{"compound": "Hf6GaSb2(10-10)", "space_group": "P-62m, no. 189", "system": "13.0 Å film", "method": "HSE06 hybrid DFT", "average DOS within approximately ±0.2 eV of the Fermi level [states/eV per atom]": 0.561}
{"compound": "MnAuCoGe", "space_group": "F-43m, no. 216", "method": "DFT (PBEsol)", "average DOS within approximately ±0.2 eV of the Fermi level [states/eV per atom]": 0.944, "mean Fermi velocity ⟨v_F⟩ [10⁵ m/s]": 3.152, "spin polarisation of the electronic states near the Fermi level [%]": -40.02, "largest local spin magnetic moment μ_spin [Bohr magnetons]": 3.556}
{"compound": "Sc6As2S(110)", "space_group": "C2/m, no. 12", "system": "3.5 Å film", "method": "DFT-LDA", "average DOS within approximately ±0.2 eV of the Fermi level [states/eV per atom]": 1.603}
{"compound": "HfZrAg2(110)", "space_group": "P4mm, no. 99", "system": "4.8 Å film", "method": "HSE06 hybrid DFT", "average DOS within approximately ±0.2 eV of the Fermi level [states/eV per atom]": 0.881}